Ba2Ir2GeSi (P4mm) / r2SCAN+rVV10 / shear modulus 24.0 GPa / Young's modulus 58.9 GPa / Poisson ratio 0.23 / density 7.54 g/cm³ / hydrostatic bulk modulus 25.5 GPa / universal anisotropy index 6.1
1T-manganese diselenide (P3̄m1) / r2SCAN+rVV10 / states at the Fermi level per eV per atom of its element (Mn 3d) 0.19 / states at the Fermi level per eV per atom of its element (Se 4p) 0.30
monolayer phosphorene on Zr(0001) / r2SCAN+rVV10 (remark: the sheet didn't stay whole) / unrelaxed work of separation 4.83 J/m² / spacing 1.93 Å / work function of the contact 4.36 eV / change of vacuum level on adding the sheet 0.141 eV
CsCrTiF6 (C2) / r2SCAN+U / effective density of valence states at 300 K 8.1e+20 per cm³ / distance to the next valence band of its spin 0.00 eV